At the DFT-PBEsol level, Pd₃PtMg₂ (100) (#65) (thickness t = 6.0 Å) shows a density of states within about 0.2 eV of the Fermi energy of 0.729 states/eV per atom.

At the optB88-vdW level, Ag₂Pd₅Te (#107) (+1.2% strain applied along the [001] axis) shows a density of states within about 0.2 eV of the Fermi energy of 0.481 states/eV per atom.

According to MS2, SnNb₂SSe₅ (#156) has a density of states within about 0.2 eV of the Fermi energy of 0.512 states/eV per atom.

At the MS-PBEl level, Ir₂NpSi₂ (#129) (+2.25% strain applied along the [001] axis) (remark: not the ground state) shows a density of states within about 0.2 eV of the Fermi energy of 0.990 states/eV per atom, a spin polarisation in the vicinity of the Fermi level of 52.01 %, a maximum site-projected spin moment of 3.422 μ_B, a strain-induced change in total energy of 5.194 meV/atom and an axial stress under uniaxial loading (tensile positive) of 4.472 GPa.

At the DFT-PBEsol level, In₄Ag (110) (#87) (thickness t = 19.5 Å) (remark: doubtful: the k-mesh, or the interpolation on it, may be too coarse) shows a density of states within about 0.2 eV of the Fermi energy of 0.439 states/eV per atom.

At the LAK level, Rh₅Hf (#65) shows a density of states within about 0.2 eV of the Fermi energy of 1.009 states/eV per atom.

According to DFT (LDA), Sr2In6Ge (P-3m1) has a density of states within about 0.2 eV of the Fermi energy of 0.451 states/eV per atom.

According to DFT-r2SCAN, AlIr₂Sc (#225) has a density of states within about 0.2 eV of the Fermi energy of 0.063 states/eV per atom, a modulus of rigidity (Hill average) of 119.8 GPa, a Hill-averaged Young's modulus of 302.8 GPa, an elastic tensor component C11 of 369.1 GPa, an elastic tensor component C12 of 135.5 GPa and an elastic tensor component C44 of 121.9 GPa.